Simulation summary

- monoclinic FeF3 (C2/m): r2SCAN+U calculated least direct gap 3.37 eV
- cubic K3MnH6 (Fm-3m): HSE calculated least direct gap 2.64 eV
- K3Na2TeO6 (C2/m): HSE calculated least direct gap 0.72 eV
- tetragonal Mg4ScPS4 (I4/m): HSE calculated least direct gap 2.76 eV
- rhombohedral SnP (R3m): r²SCAN calculated least direct gap 0.42 eV
- TlCoMnCl6 (P1): r2SCAN+U+rVV10 calculated least direct gap 0.40 eV, calculated band gap with spin-orbit coupling 0.31 eV
- tetragonal Tm4Si2O7S3 (I41/amd): r²SCAN (remark: 4f levels left out) calculated least direct gap 3.10 eV
- rhombohedral RbGeAs (R3m): HSE calculated least direct gap 0.72 eV, calculated band gap with spin-orbit coupling 0.64 eV
- orthorhombic CuPdO2 (Pmna): HSE calculated least direct gap 3.14 eV
- Sr3CoRu2O9 (P-3m1): r2SCAN+U calculated least direct gap 1.11 eV
- rhombohedral MgSi(BO3)2 (R-3): HSE06+D3 calculated least direct gap 8.14 eV, density 3.52 g/cm³, energy above competing phases 48 meV/atom
- monoclinic CrIrI6 (C2): HSE calculated least direct gap 1.85 eV, calculated band gap with spin-orbit coupling 1.64 eV